Simulation summary

r²SCAN run on SrGa2O4 (space group P21/c) finished: net magnetic moment = 0.00 μB/formula unit
optB86b-vdW run on IrPtO4 (space group Cmmm) finished: magnetic moment per formula unit = 0.00 μB
r²SCAN run on Ni3Te2S2 (space group R-3m) finished: magnetic moment per formula unit = 0.00 μB
PBEsol+SOC run on Mn2V2Cr3Ru (space group Pmmm) (remark: doubtful; another spin order may be lower) finished: magnetic moment = 1.77 μB/formula unit
GGA-PBEsol run on CaSrRu2O6 (space group Imm2) (remark: another spin order may be lower) finished: net magnetic moment = 3.44 μB/formula unit
r²SCAN run on Ba4Ru3O10 (space group Cmce) finished: net moment per formula unit = 0.00 μB
r²SCAN run on NaYO2 (sodium yttrium oxide) (space group P6_3/mmc) finished: total magnetic moment = 0.00 μB per formula unit
r²SCAN run on Tc3Ni (space group P63/mmc) finished: magnetic moment = 0.00 μB per formula unit
r²SCAN run on Hf3ZrO8 (space group P1) finished: net moment = 0.00 μB/formula unit
r²SCAN run on Gd2PuO6 (space group Immm) finished: net magnetic moment = 16.00 μB/formula unit
PBE+U run on Ag2Co2Ge2O7 (space group Ama2) finished: total spin moment per formula unit = 0.00 μB
r²SCAN run on Zr3V5Si (space group C2/m) (remark: the magnetic order is undecided) finished: magnetic moment = 1.12 μB per formula unit
HSE run on Na2NiSn3O8 (space group R3m) finished: total magnetic moment = 0.00 μB per formula unit
GGA-PBE run on YMg3 (space group Pm-3m) finished: magnetic moment = 0.00 μB/formula unit
r²SCAN run on Zr3RhCu2 (space group P4/mmm) finished: total spin moment per formula unit = 0.87 μB
r²SCAN run on SrMgF4 (strontium magnesium fluoride) (space group Cmcm) finished: magnetic moment per formula unit = 0.00 μB
r²SCAN run on Na2CN2 (disodium cyanamide) (space group R-3m) finished: magnetic moment per formula unit = 0.00 μB
GGA-PBE run on Cs2CaPt2 (space group Ibam) finished: magnetic moment = 0.00 μB/formula unit
HSE06+D3(BJ) run on VWS2Se2 (space group P-3m1) (remark: another spin order may be lower) finished: total spin moment = 0.97 μB/formula unit
r²SCAN run on Er3OsSi2 (space group P63/mcm) (remark: 4f moments left out) finished: net moment = 0.00 μB/formula unit
r²SCAN run on Ni4Be8Si (space group I4/m) finished: total magnetic moment = 0.00 μB/formula unit
r²SCAN+U run on K2Ni2F9 (space group P-3m1) finished: net moment per formula unit = 1.00 μB
r²SCAN+rVV10 run on SnP2Se6 (space group R3) finished: magnetic moment = 0.00 μB/formula unit
r²SCAN run on Pt2BiSb (space group P-6m2) finished: net magnetic moment = 0.00 μB per formula unit